DFT results

Compound & Symmetry & Method & Unit cell volume [Å³] & Number of formula units Z \\
\hline
CuInSiTe4 & I-4 & MACE-MPA-0 (machine-learned potential) & 451.7 & 2 \\